Within r²SCAN+rVV10 with HSE06 band edges, a F dopant on an O site in Au2O(SeO3)2 (space group Pba2, orthorhombic) (site 2a at 0 0 0.69, in equilibrium with the phases into which the crystal would decompose) (remark: further charges may be stable) is found to have an E_form at the VBM (q = +1) of -0.94 eV, an E_form at the VBM (q = 0) of 0.70 eV and an E_form at the VBM (q = -1) of 3.07 eV.
A F dopant on a S site in Ba2LaAg5S6 (space group C2/m, monoclinic) (site 4i at 0.41 0 0.26, in the growth that favours it most) was studied in r²SCAN with HSE06 band edges, where its E_form at the VBM (q = +1) equals 0.35 eV, its E_form at the VBM (q = 0) equals 2.19 eV and its E_form at the VBM (q = -1) equals 3.27 eV.
A missing Si atom in orthorhombic Bi2SiO5 (space group Cmc21, orthorhombic) (in the growth that favours it most) was studied in r²SCAN with HSE06 band edges, where its E_form at the VBM (q = +4) equals 1.24 eV, its E_form at the VBM (q = +3) equals 1.51 eV, its E_form at the VBM (q = 0) equals 3.74 eV, its E_form at the VBM (q = -1) equals 5.63 eV, its E_form at the VBM (q = -3) equals 9.92 eV and its E_form at the VBM (q = -4) equals 11.42 eV.
Within r²SCAN+rVV10 with HSE06 band edges, a F dopant on an O site in C18H32CdN6O8 (space group C2, monoclinic) (site 4c at 0.07 0.29 0.31, in equilibrium with the phases into which the crystal would decompose) is found to have an E_form at the VBM (q = 0) of 2.63 eV and an E_form at the VBM (q = -1) of 7.47 eV.
Within r²SCAN+rVV10 with HSE06 band edges, a missing Bi atom in Bi2Ge2S5 (space group P-3m1, trigonal) (in the growth that favours it most) (remark: further charges may be stable; By its imaginary polar vibration the perfect crystal would distort at 0 K, and these numbers are for the undistorted form) is found to have an E_form at the VBM (q = +1) of 1.01 eV and an E_form at the VBM (q = -3) of 1.10 eV.
Within r²SCAN with HSE06 band edges, a vanadium dopant on a Ge site in CaGeO3 (space group P-1, triclinic) (site 2i at 0.28 0.77 0.5, in the growth that favours it most) is found to have an E_form at the VBM (q = +1) of -2.69 eV, an E_form at the VBM (q = 0) of 0.64 eV, an E_form at the VBM (q = -1) of 5.47 eV and an E_form at the VBM (q = -2) of 9.88 eV.
A missing O atom in Te4O9 (space group R-3, rhombohedral) (site 18f at 0.02 0.17 0.26, in equilibrium with the phases into which the crystal would decompose) was studied in r²SCAN+rVV10 with HSE06 band edges (remark: further charges may be stable), where its E_form at the VBM (q = +2) equals -1.86 eV, its E_form at the VBM (q = +1) equals -0.14 eV and its E_form at the VBM (q = 0) equals 1.32 eV.
Within r²SCAN with HSE06 band edges, a N dopant on a S site in lapieite (CuNiSbS3) (site 4a at 0.21 0.13 0.91, in the growth that favours it most) is found to have an E_form at the VBM (q = +1) of 3.08 eV and an E_form at the VBM (q = -1) of 3.40 eV.
Within r²SCAN with HSE06 band edges, interstitial Cu in AlF3 (space group Cmcm) (in the growth that favours it most) is found to have an E_form at the VBM (q = +2) of -5.24 eV, an E_form at the VBM (q = +1) of -3.04 eV, an E_form at the VBM (q = 0) of 3.89 eV and an E_form at the VBM (q = -1) of 13.07 eV.
Within r²SCAN with HSE06 band edges, a missing Se atom in ordered Sc2Se0.5S2.5 (space group C2/m, monoclinic) (in the growth that favours it most) (remark: further charges may be stable) is found to have an E_form at the VBM (q = +2) of 0.14 eV, an E_form at the VBM (q = +1) of 1.06 eV and an E_form at the VBM (q = 0) of 2.03 eV.
Within r²SCAN with HSE06 band edges, a Ni dopant on a Rh site in Sr2RhSbO6 (space group P21/c, monoclinic) (in the growth that favours it most) (remark: further charges may be stable) is found to have an E_form at the VBM (q = -1) of 0.79 eV.
Within r²SCAN with HSE06 band edges, an In-on-Ca antisite defect in CaIn2F8 (space group C2/m, monoclinic) (in the growth that favours it most) is found to have an E_form at the VBM (q = +1) of -5.19 eV, an E_form at the VBM (q = 0) of 0.85 eV and an E_form at the VBM (q = -1) of 6.98 eV.
A Mn dopant on a Si site in SiSe2 (space group I4/mcm, tetragonal) (in the growth that favours it most) was studied in r²SCAN+rVV10 with HSE06 band edges (remark: further charges may be stable), where its E_form at the VBM (q = 0) equals 1.25 eV, its E_form at the VBM (q = -1) equals 2.34 eV and its E_form at the VBM (q = -2) equals 4.73 eV.
Within r²SCAN with HSE06 band edges, a missing As atom in cubic Mg3As2 (space group Ia-3, cubic) (site 8a at 0 0 0, in the growth that favours it most) is found to have an E_form at the VBM (q = +3) of -0.61 eV, an E_form at the VBM (q = +2) of -0.23 eV, an E_form at the VBM (q = +1) of 0.33 eV, an E_form at the VBM (q = 0) of 2.21 eV and an E_form at the VBM (q = -1) of 4.36 eV.
I on Se's site in Mg2P2Se6 (space group R-3) (in the growth that favours it most) was studied in r²SCAN+rVV10 with HSE06 band edges, where its E_form at the VBM (q = +1) equals 0.45 eV, its E_form at the VBM (q = 0) equals 2.00 eV and its E_form at the VBM (q = -1) equals 3.98 eV.
A La dopant on a Ca site in ordered Sr0.25Ca0.75Te (space group Cmmm, orthorhombic) (site 4f at 0.25 0.25 0.5, in the growth that favours it most) was studied in r²SCAN+rVV10 with HSE06 band edges, where its E_form at the VBM (q = +1) equals -1.64 eV.